First-principles data

LiYb2Cl5 in C2/c
functional: r2SCAN+rVV10
volume: 21 Å³ per atom

lead telluride (PbTe) in P63/mmc
functional: HSE06 + spin-orbit coupling
undoped Seebeck coefficient (a, 300 K): 48 μV/K
undoped Seebeck coefficient (a, 600 K): 35 μV/K
undoped Seebeck coefficient (a, 900 K): 24 μV/K
undoped Seebeck coefficient (c, 600 K): -20 μV/K
undoped Seebeck coefficient (c, 900 K): -16 μV/K

IrCo in P-6m2, (11-20) face, 6.6 Å thick film
functional: r²SCAN
mean distance to the nearest neighbour: 2.511 Å
distance between the film's outermost nuclei: 5.144 Å
shortest distance between two atoms: 2.466 Å

ZrTiRh2 in Cmcm
functional: r²SCAN
permittivity at 633 nm (ε1): 3.9
permittivity at 633 nm (ε2): 23